DFT results

Er3Zn7Ga4(111) surface (No. 12) by r²SCAN => surface energy per unit area 1.32 J/m^2
HfZrV2Sn2 (No. 63) by PBEsol => enthalpy of formation -0.28 eV per atom
Ba2B4Se13 (P21/c), interstitial H, in the growth that favours it most by r2SCAN with HSE06 band edges (remark: further charges may be stable) => formation energy E_f of the defect with charge +1 for a Fermi level at the top of the valence band 0.59 eV, formation energy E_f of the defect with charge -1 for a Fermi level at the top of the valence band 2.24 eV
Ti2Mo (No. 62) by r²SCAN => mean net atomic charge of Ti from Bader analysis 0.94 e, mean net atomic charge of Mo from Bader analysis -1.89 e
Rb2PuO2F4 (No. 12) by r²SCAN => electron effective mass along b 22 m0
CuAuGa2O4(10-12) surface (No. 187), half a plane of O termination above CuO, from the bulk band edges by r²SCAN => CBM depth below vacuum 4.74 eV
Ba2Ta2Se2OF2 (No. 139) by MACE-MPA-0 (machine-learned potential) => lowest q = 0 optical phonon frequency ν_opt (minus sign if imaginary) -45.89 cm-1
TaIrTe4 (No. 31), dilute Al impurity by r2SCAN+rVV10 (remark: it replaces Ta; with a chemical potential of -1.34 eV for the replaced atom) => impurity solution energy relative to its pure element -0.45 eV
BaZrN2 (No. 129) by r²SCAN => root-mean-square displacement of Ba along one axis at 298 K 0.095 Å, root-mean-square displacement of Zr along one axis at 298 K 0.063 Å, root-mean-square displacement of N along one axis at 298 K 0.095 Å
Nb5Fe (No. 123), +0.8% biaxial strain parallel to (001) by MEAM (force field) => lowest q = 0 optical phonon frequency ν_opt (minus sign if imaginary) 61.78 cm-1
SiSe2 (No. 205) by r²SCAN => lowest q = 0 optical phonon frequency ν_opt (minus sign if imaginary) 52.65 cm-1
NiCd (No. 227) by r²SCAN => 400–700 nm absorption cross section per volume of a sphere in water in the small-particle limit 18 μm²/μm³, 700–1350 nm absorption cross section per volume of a sphere in water in the small-particle limit 4.4 μm²/μm³
Zn2SiO4 (No. 121) by r²SCAN => position of the strongest Raman peak 846 cm-1, strongest Raman peak area as % of total spectral area 47, scattering efficiency of the strongest Raman line 41 ×10⁻⁹ per cm per sr, total Raman scattering efficiency S 87 ×10⁻⁹ per cm per sr, isotropic average of the electronic dielectric tensor 3.03
Na3TcBr7 (No. 8) by r2SCAN+rVV10 => energy above the convex hull 57 meV per atom, E_coh 3.04 eV per atom, density 3.86 g/cm3
Cu2MgSiSe3S (Cm), at 300 K by r²SCAN => median mean free path of heat carriers 150 nm, median vg of heat-carrying phonons 2.4 km/s, median phonon scattering time for heat-carrying modes 48 ps
KNaCu2Se2 (P-3m1) by r2SCAN + spin-orbit coupling => energy separation of the spin-split valence bands 0.00 meV, linear-in-k valence-band spin-splitting parameter 0.00 eV Å, spin-splitting energy ΔE (CB) 0.00 meV, k-linear conduction-band spin-splitting coefficient 0.00 eV Å
Ag2HgGeTe2Se2 (No. 42) by r2SCAN+rVV10 => average volume of silver atoms by Bader partitioning 24.1 Å^3, average volume of mercury atoms by Bader partitioning 28.9 Å^3, average volume of germanium atoms by Bader partitioning 18.6 Å^3, average volume of tellurium atoms by Bader partitioning 37.0 Å^3, average volume of selenium atoms by Bader partitioning 30.6 Å^3
ScIrGa2 (No. 63), at 6 GPa by HSE06 => calculated Eg 0.00 eV
TaPdSe5 (Cmcm) by r2SCAN+rVV10 => density of states at the Fermi level 0.21 per eV per atom
BaNb2O6 (No. 12) by MACE-MPA-0 (machine-learned potential) => lowest q = 0 optical phonon frequency ν_opt (minus sign if imaginary) 81.50 cm-1
Al4NP3 (No. 160) by MACE-MPA-0+D3(BJ) (machine-learned potential) => Hill-averaged shear modulus GH 40.86 GPa, Young's modulus (Voigt–Reuss–Hill average) 108.7 GPa, single-crystal elastic constant C11 158.5 GPa, single-crystal elastic constant C12 75.97 GPa, single-crystal elastic constant C13 70.13 GPa, single-crystal elastic constant C33 213.6 GPa
NiPd4Pt4 (No. 139) by r²SCAN => density 15.9 g/cm3
MgAg2In (No. 194) by r²SCAN => density of states at the Fermi level 0.27 per eV per atom
FePd5P (No. 123) by r²SCAN => Fe-site Vzz 5.09 ×10²¹ V/m², iron electric field gradient (EFG) asymmetry parameter 0.00, P-site Vzz 0.50 ×10²¹ V/m², phosphorus electric field gradient (EFG) asymmetry parameter 0.00
Ca2AuGa3 (Cm), -2.4% uniaxial strain along [001], other dimensions held by MACE-MPA-0 (machine-learned potential) => lowest q = 0 optical phonon frequency ν_opt (minus sign if imaginary) 60.27 cm-1
VMo2B2 (No. 127) by r²SCAN => 400–700 nm absorption cross section per volume of a sphere in water in the small-particle limit 12 μm²/μm³, 700–1350 nm absorption cross section per volume of a sphere in water in the small-particle limit 4.2 μm²/μm³
Co2S3 (No. 167) by r²SCAN => volume 13.9 Å³/atom
Ba2CePtO6 (Fm-3m), (100) surface, ending in O over 2 Ba and, on the other side, ending in CePtO4 over O by r²SCAN => average surface energy of the two slab faces 1.15 J/m^2, energy of occupied surface states above the valence band maximum 0.35 eV, energy separation of unfilled surface states below the conduction-band bottom 0.63 eV, isotropic part of the mean tensile surface stress 1.6 N/m
LaPd4Au (No. 65) by HSE12s+SOC => near-Fermi-level density of states (DOS, window half-width ≈ 0.2 eV) 0.222 states/eV per atom
Zr5Ru4Cu (No. 123) by r²SCAN => volume 17.3 Å³/atom
Ca3Ga2P4(001) surface (No. 15) by r2SCAN+rVV10 => surface energy per unit area 0.85 J/m^2
Li2AgSn (F-43m) by PBEsol + spin-orbit coupling => electron-phonon coupling strength 0.34, relative contribution of the three lowest phonon branches to λ 45 %, SC transition temperature (Tc) 0.00 K, anisotropic superconducting transition temperature 0.00 K, electronic heat capacity coefficient renormalised by electron-phonon coupling 3.3 mJ/(K² mol of formula units), Fermi-level density of states g(EF) summed over spin 0.26 per eV per atom